DFT results

CY2 electride, +1.6% biaxial strain parallel to (0001) by DFT-LDA → lowest optical phonon at the zone centre (negative if imaginary) 133.5 cm⁻¹
AlHfSi (space group P3212) by GGA-PBEsol → lowest optical phonon at the zone centre (negative if imaginary) 58.09 cm⁻¹